DFT results

crystal; symmetry; system; method; result
BaMn2Bi2; No. 139; at 300 K; r2SCAN+rVV10; "percentage ratio of third-order to harmonic forces under classical thermal sampling 23; Γ_4ph as a percentage of Γ_total for heat-carrying phonons 17; off-diagonal contribution to lattice thermal conductivity in percent 3"
RbNaTeCl6; No. 149; -2.4% uniaxial strain along [1-100]; r2SCAN+D3(BJ); "strain energy 0.469 meV atom⁻¹; applied uniaxial stress (σ > 0 for tension) -0.199 GPa"